| Compound | Space group | Theory | Remark | Result |
|---|---|---|---|---|
| tetragonal CGe2 | I41/amd, #141 | DFT (PBEsol) | - | conventional cell volume 181.7 Å³; number of formula units Z 4 |
| hexagonal LiIr | P-6m2, #187 | DFT-LDA | - | unit cell volume 25.48 Å³; number of atoms in the cell 2 |
| rock-salt scandium monocarbide | - | DFT (r2SCAN) | - | conventional cell volume 102.4 Å³; number of atoms in the cell 8; volume per atom 12.80 Å³ |
| orthorhombic Hf2SnO5 | Pmmn, #59 | DFT (r2SCAN) | - | volume of the conventional unit cell (16 atoms) 208.8 Å³ |
| tetragonal RuRh | P4/mmm, #123 | DFT (r2SCAN) | - | volume of the unit cell (Z = 1) 27.31 Å³ |
| Ga2Al2N3As | Pm | DFT (PBEsol) | - | unit-cell volume 106.9 Å³; number of formula units Z 1 |
| monoclinic Pd8Au2Al | C2/m, #12 | DFT (r2SCAN) | - | conventional cell volume (22 atoms) 334.8 Å³ |
| monoclinic Co2TeO3Cl2 | P21/m, #11 | rVV10 | doubtful: it relaxed to a cell whose proportions differ from the given one's by over 8% | cell volume (16 atoms) 274.7 Å³; volume per atom 17.17 Å³ |
| VNi | Pm-3m | PET-OMat-S (machine-learned potential) | - | unit cell volume 24.66 Å³; number of atoms in the cell 2 |
| orthorhombic Sc3SbTe | Pnma, #62 | DFT (PBEsol) | - | unit-cell volume 467.2 Å³; number of atoms in the cell 20; volume per atom 23.36 Å³ |
| tetragonal GaB2N2P | I-4m2, #119 | MACE-MPA-0 (machine-learned potential) | - | cell volume (Z = 2) 115.0 Å³ |
| cubic MgFeRhPt | F-43m, #216 | DFT (r2SCAN) | - | unit cell volume (Z = 4) 228.5 Å³ |
| TbMgPd | P-62m | DFT (PBE) | - | cell volume V (9 atoms) 197.9 Å³; volume per atom 21.99 Å³ |
| tetragonal Cu2InAlS4 | I-42m, #121 | DFT (r2SCAN) | - | unit cell volume (16 atoms) 315.0 Å³; volume per atom 19.69 Å³ |
| NiCdGa | Amm2 | DFT (r2SCAN) | - | cell volume V (Z = 4) 203.4 Å³ |
| Y6ScIn5 | Immm | DFT (r2SCAN) | - | volume of the unit cell (Z = 2) 646.3 Å³; volume per atom 26.93 Å³ |